First-principles data

formula	space group	method	cell volume V [Å³]	number of atoms in the cell
Sc4CAs	C2/c	r²SCAN	463.9	24